Computed values

crystal & space group & functional & 589 nm refractive index with excitonic contributions included \\
\hline
CaAlPO & P63mc & HSE06+BSE & 2.618 \\